Calculated properties

formula  space group  method  ΔEf [eV atom⁻¹]
Pt7Sc4Ge6  Im-3m  r²SCAN  -0.94
TcPO5  C2/c  r²SCAN  -1.95
PdLaAsO  P4/nmm  r²SCAN  -2.06
GaCo4Fe3  Im-3m  r²SCAN  -0.22
PTeS2  P1  GGA-PBEsol  -0.03
Nb5Ni6Sn6  Cm  r²SCAN  -0.29
Ni3CuO4  Fmmm  r2SCAN+rVV10  -1.01
NbLaSr2O6  C2/m  GGA-PBEsol  -3.08